Computed values

formula & space group & theory & E_f [eV atom⁻¹] \\
\hline
RhSnSr & P4/nmm & HSE06 hybrid DFT & -0.73 \\
CaSnTe2 & P4/mmm & vdW-DF-cx & -1.05 \\